First-principles data

| crystal | space group | method | linear thermal expansion coefficient α<sub>a</sub> at 300 K [ppm/°C] | b-axis CTE at 300 K [ppm/°C] | axial thermal expansivity α<sub>c</sub> at 300 K [ppm/°C] |
|---|---|---|---|---|---|
| In3AlN4 | Cm | r2SCAN | 3.6 | 4.4 | 4.2 |